Computed values

AgRb4Cs3F8 (space group C2/m, #12) / r²SCAN / Bader volume averaged over Cs sites 34.1 Å³ / Bader volume averaged over Rb sites 26.5 Å³ / Bader volume averaged over Ag sites 24.4 Å³ / Bader volume averaged over F sites 17.6 Å³
MnZnSeS (space group R3m, #160) / r²SCAN / E_hull 18 meV atom⁻¹ / cohesive energy Ec 3.51 eV per atom / crystallographic density Dx 4.33 g/cc
Rb2P3 (space group Fmmm) / r2SCAN+rVV10 and r2SCAN / frequency of the strongest IR mode 138 cm^-1 / integrated IR intensity (strongest peak) 105 km/mol / total IR intensity 404 km/mol / largest ωLO among the polar modes 510 cm^-1
GaCd2AgTe4(101) (space group I-42m, #121), outermost layer half a layer of Ag, subsurface Te / r2SCAN+rVV10 / average surface stress (fxx + fyy)/2 (positive in tension) 0.0 N/m
VTiSb (space group Pmmn, #59) / r²SCAN / interband part of Im ε(ω) at a photon energy of 3 eV 12 / interband part of Im ε(ω) at a photon energy of 5 eV 10
AlSc4B4N3 (space group R-3m, #166) / PBEsol / shear modulus 133 GPa / modulus of elasticity 324 GPa
palladium iodate (space group Pbca, #61), after r2SCAN+rVV10 structural relaxation / G₀W₀@PBE / calculated bandgap energy 2.4 eV
MoW3C4 (space group P-6m2, #187) / r²SCAN / formation energy from the elements -0.2 eV per atom
CaMn2SbO4 (space group C2/c) / r2SCAN+U / electric field gradient Vzz at Ca 3.39 ×10²¹ V/m² / asymmetry parameter of the electric field gradient at Ca 0.80 / abs(CQ) for Ca 3.35 MHz / highest Ca NQR frequency 0.668 MHz / electric field gradient Vzz at Sb -44.5 ×10²¹ V/m² / asymmetry parameter of the electric field gradient at Sb 0.08
InAlSb2 (space group R3m), O on Sb's site, site 3a at 0 0 0.62, in the growth that favours it most / r2SCAN+rVV10 with HSE06 band edges / formation energy at the VBM for charge state +1 3.35 eV / formation energy at the VBM for charge state 0 3.74 eV / formation energy at the VBM for charge state -1 3.84 eV / formation energy at the VBM for charge state -2 5.06 eV / formation energy at the VBM for charge state -3 6.17 eV
TeF4 (space group C2/c) / r2SCAN+rVV10 / valence-band separation Ev1 − Ev2 0.58 eV
BiInCa (space group Cmcm, #63) / r2SCAN+rVV10 / (ρλ)_max (worst transport axis) 429 ×10⁻¹⁶ Ω m²